DFT results

[GGA-PBE] trigonal Ta6C2N [P312]: unit cell volume = 123.9 Å³, number of formula units Z = 1
[LDA] rhombohedral AgPO3 [R-3]: unit cell volume (hexagonal axes) = 305.2 Å³, number of formula units Z = 6, volume per atom = 10.17 Å³
[GGA-PBEsol] tetragonal Li4BaN2 [I4_1/amd]: unit cell volume (28 atoms) = 407.4 Å³
[HSE] Cs2MoOBr5 [I4mm]: unit cell volume (18 atoms) = 651.1 Å³
[LDA] rhombohedral PdCdF6 [R-3]: unit cell volume (hexagonal axes) = 301.0 Å³, number of atoms in the cell = 24, volume per atom = 12.54 Å³
[r²SCAN] rhombohedral AsP3 [R3]: unit cell volume (hexagonal axes) = 246.8 Å³, number of atoms in the cell = 12
[r²SCAN] Sr2FeAuP2 [P-6m2] (remark: not the ground state; doubtful): unit cell volume = 135.5 Å³, number of atoms in the cell = 6
[GGA-PBEsol] monoclinic InHOSe [P2_1/m]: unit cell volume = 134.1 Å³, number of formula units Z = 2
[SCAN] tetragonal PtAu [P4/mmm]: unit cell volume = 31.76 Å³, number of atoms in the cell = 2
[PET-MAD-S 1.6 (machine-learned potential)] hexagonal Ca3WN3 [P6_3/m]: unit cell volume (14 atoms) = 240.8 Å³
[r²SCAN] monoclinic Ag2HfSe3 [C2/m]: unit cell volume = 572.4 Å³, number of atoms in the cell = 24
[r²SCAN] tetragonal PmCd2Sn [P4/mmm]: unit cell volume = 99.00 Å³, number of atoms in the cell = 4
[r2SCAN+rVV10] cubic MgScPtCu [F-43m]: unit cell volume (Z = 4) = 259.2 Å³
[r2SCAN+U] rhombohedral Sc3WO6 [R-3]: unit cell volume (hexagonal axes) = 708.0 Å³, number of atoms in the cell = 60
[r²SCAN] cubic LiCaSb [F-43m]: unit cell volume = 358.7 Å³, number of formula units Z = 4
[r2SCAN+D3(BJ)] trigonal Pd3SeS5 [P3m1]: unit cell volume (Z = 1) = 159.7 Å³
[PET-OMAD-S (machine-learned potential)] orthorhombic TiSiO4 [Cmmm]: unit cell volume = 109.0 Å³, number of formula units Z = 2
[GGA-PBEsol] tetragonal MnMoAl [P4/nmm]: unit cell volume (6 atoms) = 79.84 Å³
[r2SCAN+U] trigonal CsLiMoO4 [P3]: unit cell volume = 138.6 Å³, number of atoms in the cell = 7
[HSE] Li3SbO4 [P-43n]: unit cell volume (16 atoms) = 176.0 Å³, volume per atom = 11.00 Å³
[GGA-PBE] rhombohedral RuIr [R-3m]: unit cell volume (hexagonal axes, 12 atoms) = 169.9 Å³
[r2SCAN+U] triclinic NiGaO3 [P-1]: unit cell volume (80 atoms) = 815.2 Å³, volume per atom = 10.19 Å³
[SevenNet-0 (machine-learned potential)] monoclinic PtCoNi2Si4 [Pm] (remark: doubtful: it relaxed to a cell whose proportions differ from the given one's by over 8%): unit cell volume = 103.0 Å³, number of atoms in the cell = 8
[r²SCAN] monoclinic AgV3O8 [P2_1/m]: unit cell volume (Z = 2) = 298.8 Å³